Computed values

Hf₂NiGa₃ [R3̄m] by PBEsol -> cell volume per atom 15 Å3/atom
NaAlBiSb₃ [Pnma], temperature: 600, bands: hse06, carriers: holes, doping: 19 by AMSET without the carriers' screening of phonons (r2SCAN's bands fitted to HSE06's, with spin-orbit coupling) -> AMSET-calculated hole mobility μh at 600 K 58 cm²/Vs, hole mobility μh at 600 K along the second-highest-mobility axis (AMSET) 67 cm²/Vs, polar optical phonon (POP) fraction of intrinsic hole scattering at 600 K 84 %, polar optical phonon scattering rate of holes in the pure crystal at 600 K 60.4 per ps, AMSET-calculated mobility at 600 K for a hole concentration of 10¹⁹ cm⁻³ 48 cm²/Vs, AMSET-predicted p-type electrical conductivity at a carrier density of 10¹⁹ cm⁻³ and T = 600 K 91 S/cm